- B1 Ga4 N1 P4 [Cm, monoclinic]: MACE-MPA-0 (machine-learned potential) V/N 16.9 Å3/atom
- La18Co28In3 intermetallic [I4/mmm, tetragonal]: r2SCAN elastic stiffness constant C11 102 GPa, elastic stiffness constant C12 53.3 GPa, elastic stiffness constant C13 50.8 GPa, elastic stiffness constant C33 130 GPa, elastic stiffness constant C44 16.8 GPa, elastic stiffness constant C66 25.7 GPa
- Cu1 Hg1 O6 Se2 [P21/c, monoclinic]: revPBE+D3 a-axis length 7.644 Å, cell length b 10.473 Å, unit cell dimension c 7.440 Å, angle between the a and c axes 94.55 deg
- aluminum chromium selenide AlCr5Se8 [F-43m, cubic], (1 1 1) surface, outermost layer Cr, subsurface 4 Se, from the bulk band edges: HSE06 surface electron affinity (EA) 5.82 eV
- Cr1 O8 P2 [C2/c, monoclinic], for T = 600 K: r2SCAN median group velocity of heat-carrying phonons along the direction of lowest thermal conductivity 2.0 km/s, κ-weighted median phonon lifetime for transport along the least conductive direction 2.9 ps
- PbHg2S3 [Cc]: PBEsol optical absorption threshold at 10 per micron 1.542 eV, reflectivity at 589 nm 34.15 %, optical constant n at 589 nm 3.398, extinction coefficient κ (λ = 589 nm) 1.140, optical constant n at 193 nm 1.646, extinction coefficient κ (λ = 193 nm) 1.753
- Sb2 Si1 Te4 [R-3m, rhombohedral], holes: HSE06 + spin-orbit coupling (S²σ/τ)_max at room temperature 23 ×10¹⁰ W/(m K² s)
- Au2Sn [I4/mmm]: r2SCAN bulk modulus K 96 GPa
- calcium manganese nitride Ca6MnN5 [P63/mcm, hexagonal]: r2SCAN ⟨q_Bader⟩(Ca) 1.42 e, ⟨q_Bader⟩(Mn) 0.78 e, ⟨q_Bader⟩(N) -1.86 e
- ordered Ba0.5Sr0.5H2 [P4/mmm, tetragonal]: r2SCAN energy above the convex hull 47 meV/atom, atomization energy per atom 2.80 eV/atom, volumetric mass density 3.35 g/cm^3
- O8 Pb1 Se2 Tl2 [R-3m, rhombohedral]: r2SCAN+rVV10 modulus of rigidity (G) 14.1 GPa, Young's modulus 38.5 GPa, Poisson ratio (ν) 0.36, volumetric mass density 7.21 g/cm^3, bulk modulus under hydrostatic loading 47.1 GPa, elastic anisotropy (universal index) 0.39
- Sr2Mg3Zn2 intermetallic [C2/m, monoclinic]: r2SCAN modulus of rigidity (G) 15.5 GPa, Young's modulus 39.9 GPa, Poisson ratio (ν) 0.29, volumetric mass density 3.31 g/cm^3, bulk modulus under hydrostatic loading 30.4 GPa, elastic anisotropy (universal index) 1.4
- ordered Ga0.2Al0.8P [Imm2, orthorhombic]: r2SCAN powder d_eff 17.3 pm/V, maximum second-order NLO coefficient d for co-polarized fundamental and SH waves 24.2 pm/V, Miller's rule coefficient Δ 0.057 pm/V
- scandium vanadium oxide Sc2V4O9 [P2/c, monoclinic]: r2SCAN+U E_form -2.96 eV/atom
- Mn1 O1 S4 Zn4 [Cm, monoclinic]: r2SCAN shortest Zn–O bond length 1.98 Å, shortest Zn–S bond length 2.32 Å, shortest Mn–S bond length 2.36 Å
- Mn2RuIr intermetallic [P4/mmm, tetragonal]: r2SCAN principal EFG component V_zz at the Mn site -0.95 ×10²¹ V/m², magnitude of C_Q(Mn) 7.58 MHz, maximum manganese nuclear quadrupole resonance (NQR) frequency 2.07 MHz, asymmetry parameter η of the Ru EFG tensor 0.00
- manganese indium chromium sulfide MnInCrS4 [Imma, orthorhombic], for T = 300 K: r2SCAN 3rd-order/2nd-order force ratio in percent for thermal displacements with classical statistics 18, percent 4-phonon contribution to τ⁻¹ of heat-carrying phonons 6, wave-like tunneling share of κ_L in percent 2
- Pnma NiSi(001)/Pca21 ZrO2(100) interface: r2SCAN+rVV10 with HSE06 band edges (remark: this method failed a lab check: a barrier's change between two metals on one substrate) n-SBH 1.15 eV, p-SBH 4.35 eV
- Cl1 H1 I1 Pm1 [R3m, rhombohedral]: r2SCAN+rVV10 density-of-states mass of conduction electrons 5.8 m_0, effective density of states for electrons at room temperature 3.5e+20 per cm³, energy separation to the next conduction band 0.00 eV, hole effective mass 1.4 m_0, hole DOS effective mass 3.4 m_0, effective density of states in the valence band at room temperature 1.6e+20 per cm³
- Tb2MnO4(PO4) [I-4m2]: r2SCAN+rVV10 E_form -3.03 eV/atom
- amorphous Si52Li23B16La9 oxide: r2SCAN+rVV10 (remark: a learned potential made the glass) average Born effective charge of B 2.23 e, average Born effective charge of La 3.86 e, average Born effective charge of Li 1.07 e, average Born effective charge of O -1.71 e, average Born effective charge of Si 3.21 e
- Li4AgCu3F12 [Im-3]: r2SCAN+U Ag magnetic moment -0.28 μ_B, Cu magnetic moment 0.68 μ_B
- gallium sesquiselenide [P31, trigonal]: HSE06 E_form -0.70 eV/atom; vs measured: Ga2Se3 (phase not stated): formation enthalpy -0.841 eV/atom (298 K, emf cell)
- Hf2CoB2 [P4/mbm]: r2SCAN Hf 5d PDOS at E_F (states/eV/Hf atom) 0.42, Co 3d PDOS at E_F (states/eV/Co atom) 0.31, B 2p PDOS at E_F (states/eV/B atom) 0.14